compound & symmetry & theory & N(E$_{F}$) including spin-orbit coupling [per eV per atom] \\
\hline
Ca$_{3}$Au$_{4}$In$_{4}$ & #71 & r2SCAN & 0.47 \\